Compound; Symmetry; Method; Result
BiScO3; P4mm; CHGNet 0.3.0 (machine-learned potential); unit cell volume (Z = 1) 74.31 Å³
La4Sb2AsN2; C2/m; r2SCAN+rVV10; unit cell volume (Z = 2) 542.2 Å³
tetragonal MoCrO4; P-421m, no. 113; r2SCAN; "unit cell volume 126.7 Å³; number of atoms in the cell 12"
orthorhombic AlYSi; Cmcm, no. 63; r2SCAN; unit cell volume (Z = 4) 235.0 Å³
tetragonal AlGa4AgSe8; P-42m, no. 111; r2SCAN; "unit cell volume 350.2 Å³; number of atoms in the cell 14"
orthorhombic NiBiNaO4; Imma, no. 74; r2SCAN+U; unit cell volume (Z = 4) 369.0 Å³
tetragonal In3Cu3AgLuSi4S16; P-4, no. 81; r2SCAN; unit cell volume (Z = 1) 632.8 Å³
Hg2AuGaTe4; I-42m; r2SCAN+rVV10; "unit cell volume 513.0 Å³; number of formula units Z 2"
rhombohedral InBi3Te6; R3m, no. 160; r2SCAN+rVV10; "unit cell volume (hexagonal axes) 1027 Å³; number of formula units Z 3; volume per atom 34.24 Å³"
rhombohedral SnMn2MgO6; R3, no. 146; r2SCAN+U; unit cell volume (hexagonal axes, 30 atoms) 325.2 Å³
trigonal Pt3VSSe7; P3m1, no. 156; PBE+D3(BJ); "unit cell volume 236.4 Å³; number of formula units Z 1; volume per atom 19.70 Å³"
orthorhombic NiNa2O2; Cmc21, no. 36; r2SCAN; unit cell volume (20 atoms) 232.6 Å³
tetragonal LiCu2Au; I-4m2, no. 119; WC; "unit cell volume 103.8 Å³; number of formula units Z 2"
Be2Br3Cl; Cm; PBE+D3(BJ); "unit cell volume (12 atoms) 305.4 Å³; volume per atom 25.45 Å³"
CdMg2Zn2Te5; Pm; PBEsol; "unit cell volume 626.5 Å³; number of atoms in the cell 20"
monoclinic Al3CoY2; Cm, no. 8; PBEsol; unit cell volume (Z = 2) 231.4 Å³